Simulation summary

Calculations on holes in wurtzite-derived Mg2SbN3 (space group Cmc21) with r2SCAN + SOC yield a peak thermoelectric power factor per relaxation time at room temperature of 10 ×10¹⁰ W/(m K² s), a peak thermoelectric power factor per relaxation time at 600 K of 29 ×10¹⁰ W/(m K² s) and a peak thermoelectric power factor per relaxation time at 900 K of 39 ×10¹⁰ W/(m K² s).
With r2SCAN + SOC, we obtain for electron carriers in YSeS (space group Immm) (remark: The undoped crystal's own electrons and holes change the coefficient by 10 μV/K or more up to 10¹⁸ per cm³ at 600 K and up to 10¹⁹ at 900 K, and the second set's often at heavier doping and lower temperature too. Those values hang on the gap, and on giving electrons and holes the same relaxation time. r2SCAN usually makes a gap too narrow. HSE06 gives these bands a gap of 1.24 eV) a peak thermoelectric power factor per relaxation time at room temperature of 47 ×10¹⁰ W/(m K² s), a peak thermoelectric power factor per relaxation time at 600 K of 96 ×10¹⁰ W/(m K² s) and a peak thermoelectric power factor per relaxation time at 900 K of 130 ×10¹⁰ W/(m K² s).
With HSE06 + SOC, we obtain for electron carriers in AgHg<sub>2</sub>GaS<sub>4</sub> (space group I-42m) a peak thermoelectric power factor per relaxation time at room temperature of 1.4 ×10¹⁰ W/(m K² s), a peak thermoelectric power factor per relaxation time at 600 K of 3.9 ×10¹⁰ W/(m K² s) and a peak thermoelectric power factor per relaxation time at 900 K of 7.0 ×10¹⁰ W/(m K² s).
Calculations on electron carriers in Föppl-structure Li<sub>2</sub>O<sub>2</sub> with r2SCAN + SOC yield a peak thermoelectric power factor per relaxation time at room temperature of 7.2 ×10¹⁰ W/(m K² s), a peak thermoelectric power factor per relaxation time at 600 K of 21 ×10¹⁰ W/(m K² s) and a peak thermoelectric power factor per relaxation time at 900 K of 38 ×10¹⁰ W/(m K² s).
Calculations on holes in Ba9Ge4O (space group I4/m) with HSE06 + SOC yield a peak thermoelectric power factor per relaxation time at room temperature of 14 ×10¹⁰ W/(m K² s).
With HSE06 + SOC, we obtain for electron carriers in ordered CuAlTe<sub>1.5</sub>Se<sub>0.5</sub> (space group C2) a peak thermoelectric power factor per relaxation time at room temperature of 9.8 ×10¹⁰ W/(m K² s), a peak thermoelectric power factor per relaxation time at 600 K of 34 ×10¹⁰ W/(m K² s) and a peak thermoelectric power factor per relaxation time at 900 K of 63 ×10¹⁰ W/(m K² s).
Calculations on electron carriers in Cs<sub>3</sub>(B<sub>12</sub>H<sub>12</sub>)Cl (space group R-3m) with r2SCAN + SOC yield a peak thermoelectric power factor per relaxation time at room temperature of 4.7 ×10¹⁰ W/(m K² s), a peak thermoelectric power factor per relaxation time at 600 K of 17 ×10¹⁰ W/(m K² s) and a peak thermoelectric power factor per relaxation time at 900 K of 32 ×10¹⁰ W/(m K² s).
With r2SCAN + SOC, we obtain for p-type carriers in Ag<sub>2</sub>CdSiSe<sub>2</sub>S<sub>2</sub> (space group Fmm2) (remark: The undoped crystal's own electrons and holes change the coefficient by 10 μV/K or more up to 10¹⁸ per cm³ at 900 K, and the second set's often at heavier doping and lower temperature too. Those values hang on the gap, and on giving electrons and holes the same relaxation time. r2SCAN usually makes a gap too narrow. HSE06 gives these bands a gap of 1.54 eV) a peak thermoelectric power factor per relaxation time at room temperature of 9.3 ×10¹⁰ W/(m K² s), a peak thermoelectric power factor per relaxation time at 600 K of 23 ×10¹⁰ W/(m K² s) and a peak thermoelectric power factor per relaxation time at 900 K of 35 ×10¹⁰ W/(m K² s).
Calculations on electron carriers in norsethite BaMg(CO<sub>3</sub>)<sub>2</sub> (space group R-3c) with r2SCAN + SOC yield a maximum PF/τ at room temperature with a Seebeck coefficient of at least 100 μV/K in magnitude of 6.5 ×10¹⁰ W/(m K² s).
Calculations on electron carriers in HP3-SiS<sub>2</sub> with HSE06 + SOC yield a peak thermoelectric power factor per relaxation time at room temperature of 11 ×10¹⁰ W/(m K² s), a peak thermoelectric power factor per relaxation time at 600 K of 34 ×10¹⁰ W/(m K² s) and a peak thermoelectric power factor per relaxation time at 900 K of 62 ×10¹⁰ W/(m K² s).
With HSE06 + SOC, we obtain for p-type carriers in Ag<sub>2</sub>S (space group Cmcm) a peak thermoelectric power factor per relaxation time at room temperature of 33 ×10¹⁰ W/(m K² s), a peak thermoelectric power factor per relaxation time at 600 K of 79 ×10¹⁰ W/(m K² s) and a peak thermoelectric power factor per relaxation time at 900 K of 110 ×10¹⁰ W/(m K² s).
With HSE06 + SOC, we obtain for p-type carriers in Ca<sub>2</sub>Hf<sub>3</sub>O<sub>8</sub> (space group C2/m) a peak thermoelectric power factor per relaxation time at room temperature of 24 ×10¹⁰ W/(m K² s), a peak thermoelectric power factor per relaxation time at 600 K of 31 ×10¹⁰ W/(m K² s) and a peak thermoelectric power factor per relaxation time at 900 K of 32 ×10¹⁰ W/(m K² s).
Calculations on p-type carriers in Na<sub>2</sub>GeO<sub>3</sub> (space group Cmc2<sub>1</sub>) with HSE06 + SOC yield a peak thermoelectric power factor per relaxation time at room temperature of 21 ×10¹⁰ W/(m K² s), a peak thermoelectric power factor per relaxation time at 600 K of 23 ×10¹⁰ W/(m K² s) and a peak thermoelectric power factor per relaxation time at 900 K of 21 ×10¹⁰ W/(m K² s).
With r2SCAN + SOC, we obtain for p-type carriers in Rb<sub>3</sub>PdF<sub>5</sub> (space group P4/mbm) (remark: The holes are so heavy that they may hop rather than move in bands, which the calculation assumes) a peak thermoelectric power factor per relaxation time at room temperature of 0.80 ×10¹⁰ W/(m K² s), a peak thermoelectric power factor per relaxation time at 600 K of 0.57 ×10¹⁰ W/(m K² s) and a peak thermoelectric power factor per relaxation time at 900 K of 0.50 ×10¹⁰ W/(m K² s).
Calculations on electron carriers in SrSe<sub>2</sub> (space group I4/mcm) with r2SCAN + SOC (remark: The undoped crystal's own electrons and holes change the coefficient by 10 μV/K or more up to 10¹⁸ per cm³ at 900 K, and the second set's often at heavier doping and lower temperature too. Those values hang on the gap, and on giving electrons and holes the same relaxation time. r2SCAN usually makes a gap too narrow. HSE06 gives these bands a gap of 1.47 eV) yield a maximum PF/τ at room temperature with a Seebeck coefficient of at least 100 μV/K in magnitude of 29 ×10¹⁰ W/(m K² s).
With r2SCAN + SOC, we obtain for electrons in ErOF (space group R-3m) a peak thermoelectric power factor per relaxation time at room temperature of 19 ×10¹⁰ W/(m K² s), a peak thermoelectric power factor per relaxation time at 600 K of 36 ×10¹⁰ W/(m K² s) and a peak thermoelectric power factor per relaxation time at 900 K of 50 ×10¹⁰ W/(m K² s).